First-principles data

crystal & space group & system & functional & result \\
\hline
monoclinic Mg$_2$CdSe$_3$ & Cc & Cd-on-Mg antisite defect ($\mathrm{Cd_{Mg}}$), Wyckoff position 4a at (0, 0.08, 0), chemical potentials most favourable to the defect & r2SCAN+rVV10 with HSE06 band edges & formation energy with Fermi level in mid gap -0.01 eV \\
orthorhombic RuIr & Pmmn & - & r²SCAN & mean Bader basin volume (Ru) 13.0 Å³; mean Bader basin volume (Ir) 14.7 Å³ \\
tetragonal LaIr$_2$SnGe & P4/nmm & - & r²SCAN & absorption of a small sphere in water (400 to 700 nm) 18 μm²/μm³; absorption of a small sphere in water (700 to 1350 nm) 6.1 μm²/μm³ \\
triclinic CuP$_{10}$ & P$\bar{1}$ & holes & HSE06 with spin–orbit coupling & highest power factor over relaxation time (300 K) 12 ×10¹⁰ W/(m K² s); highest power factor over relaxation time (600 K) 15 ×10¹⁰ W/(m K² s); highest power factor over relaxation time (900 K) 17 ×10¹⁰ W/(m K² s) \\